Compound & Space group & Theory & Result \\
\hline
wolframite-type MgO$_{4}$W & P2/c & DFT (r2SCAN) & unit-cell volume 131.2 Å³; number of atoms in the cell 12 \\
Ga3NPSb & P3m1 & DFT (PBEsol) & unit-cell volume 117.2 Å³; number of formula units Z 1 \\
tetragonal KN$_{3}$ & - & hybrid DFT (HSE06) & unit-cell volume 272.3 Å³; number of formula units Z 4 \\
Cu$_{3}$InSe$_{5}$Sn & Cm & r2SCAN+rVV10 & unit-cell volume 470.4 Å³; number of formula units Z 2 \\
antiferrodistortive O$_{3}$SrTi & - & DFT (PBE) & unit-cell volume 242.8 Å³; number of formula units Z 4 \\
Bi$_{2}$O$_{2}$Se & I4/mmm & DFT (r2SCAN) & unit-cell volume (10 atoms) 186.2 Å³ \\
AlCs$_{3}$O$_{3}$ & P2$_{1}$/c & r2SCAN+rVV10 & unit-cell volume 639.5 Å³; number of formula units Z 4 \\
W4Pd & Fmmm & vdW-DF3-opt2 & unit-cell volume (Z = 4) 313.2 Å³ \\